When triclinic NiZnSb₂O₅ (P1, #1) is calculated with r2SCAN+U+rVV10, the unit-cell volume is 1043 Å³ and the number of atoms in the cell is 72.
When hexagonal AuAgNa₂S₂ (P6̄m2, #187) is calculated with PET-OMat-S (machine-learned potential), the unit-cell volume (6 atoms) is 129.1 Å³.
We ran r2SCAN+SOC on tetragonal InAg₂Mg₃ (P4/mmm, #123) and found that its unit-cell volume is 116.9 Å³ and its number of formula units Z is 1.
When NiSbS (P213) is calculated with DFT (PBE), the unit-cell volume (Z = 4) is 211.6 Å³ and the volume per atom is 17.63 Å³.
When rhombohedral Na₃ScO₂N₆ (R3̄m, #166) is calculated with DFT (r2SCAN), the unit-cell volume (hexagonal axes, 36 atoms) is 442.1 Å³.
When orthorhombic WIn₂N₄ (Imma, #74) is calculated with DFT (r2SCAN), the unit-cell volume (56 atoms) is 734.2 Å³.
When GeWO5 (Pm) is calculated with DFT (r2SCAN), the unit-cell volume (14 atoms) is 158.5 Å³ and the volume per atom is 11.32 Å³.
When tetragonal ReWO₆ (P4/mmm, #123) is calculated with SevenNet-0 (machine-learned potential), the unit-cell volume (Z = 1) is 112.0 Å³.